1. InAgNi4 (space group F-43m, cubic), Pd substituting for Ag, 1 out of 4: hybrid DFT (HSE06) (remark: not the ground state; doubtful) substitutional energy -0.79 eV